Computed values

B4 Mn2 Mo1 (Immm, #71) was studied in r²SCAN, where its volume of the unit cell (Z = 2) equals 119.6 Å³ and its volume per atom equals 8.540 Å³.

Within GFN1-xTB (tight binding), As3 Ga2 In2 P1 (R3m, #160) is found to have a volume of the conventional unit cell (hexagonal axes) of 593.0 Å³, a number of atoms in the cell of 24 and a volume per atom of 24.71 Å³.

Within r2SCAN+rVV10, Br4 H2 Sr1 (I-42d, #122) is found to have a volume of the unit cell (Z = 4) of 706.7 Å³.

Within PBEsol, Ta6Al7 (R-3m) is found to have a volume of the unit cell (hexagonal axes) of 620.5 Å³ and a number of atoms in the cell of 39.

Within MACE-MPA-0+D3(BJ) (machine-learned potential), MgSiO3 (R32) is found to have a volume of the unit cell (hexagonal axes) of 262.1 Å³, a number of atoms in the cell of 30 and a volume per atom of 8.737 Å³.

Cr2 Se6 V3 (P312, #149) was studied in r²SCAN, where its cell volume equals 209.9 Å³ and its number of formula units Z equals 1.

Mo5 Ta1 (P-3m1, #164) was studied in PBEsol, where its volume of the conventional unit cell (Z = 1) equals 94.00 Å³.

Within LDA, tetragonal STO (I4/mcm, #140) is found to have a unit-cell volume of 227.8 Å³ and a number of formula units Z of 4.

Within PBEsol, Cd4 La3 Pt4 (Immm, #71) is found to have a volume of the unit cell (Z = 2) of 492.0 Å³.

Mg26SnSe27 (Fm-3m) was studied in B3LYP, where its unit cell volume equals 4629 Å³ and its number of formula units Z equals 4.

D022 VPd₃ was studied in LDA, where its unit cell volume (Z = 2) equals 109.5 Å³.

Within r²SCAN, magnesium tantalate (Pbcn, #60) is found to have a conventional cell volume of 408.2 Å³, a number of atoms in the cell of 36 and a volume per atom of 11.34 Å³.

Within r²SCAN, Br2 Cu3 Se1 (Imm2, #44) is found to have a unit cell volume of 264.1 Å³, a number of atoms in the cell of 12 and a volume per atom of 22.01 Å³.

Al1 Be3 Co2 Pd2 (P4/mmm, #123) was studied in r²SCAN, where its unit cell volume (8 atoms) equals 84.16 Å³.

Within rev-vdW-DF2, AgAuBr4 (C2/m) is found to have a unit cell volume of 362.0 Å³, a number of formula units Z of 2 and a volume per atom of 30.17 Å³.

Within PBE, Mn(SO4)(OH) (C2/c) is found to have a cell volume of 371.5 Å³, a number of atoms in the cell of 32 and a volume per atom of 11.61 Å³.

Sc4Mg3Cu (Im-3m) was studied in r²SCAN, where its cell volume V equals 342.4 Å³ and its number of atoms in the cell equals 16.

Au1 C2 Si1 Ti4 (P-6m2, #187) was studied in LDA, where its cell volume equals 102.2 Å³ and its number of formula units Z equals 1.

Ga4 Mg1 O8 Zn1 (F-43m, #216) was studied in PBE, where its unit cell volume equals 605.6 Å³ and its number of formula units Z equals 4.

Pt5Cu (Cmmm) was studied in EAM (force field), where its volume of the unit cell equals 171.6 Å³ and its number of formula units Z equals 2.

CsCaSbCl6 (P312) was studied in r²SCAN, where its unit cell volume equals 332.2 Å³, its number of atoms in the cell equals 9 and its volume per atom equals 36.91 Å³.

Within r2SCAN+rVV10, Cs2Hf(O2)F4 (C2) is found to have a unit-cell volume (18 atoms) of 353.5 Å³ and a volume per atom of 19.64 Å³.

Within rigid-ion Morse (force field), Ba2 O6 Ti1 Zr1 (Pmm2, #25) (remark: doubtful) is found to have a unit-cell volume (10 atoms) of 138.5 Å³ and a volume per atom of 13.85 Å³.

Cu1 I1 Mn1 S1 (Cc, #9) was studied in HSE06, where its volume of the unit cell equals 410.6 Å³ and its number of formula units Z equals 4.